First-principles data

r2SCAN predicts that Li3ScNi2 in Cm, monoclinic has a net magnetic moment of 0.00 μB per formula unit.
HSE06 predicts that SiTe2O8 in P21, monoclinic has a net moment per formula unit of 0.00 μB.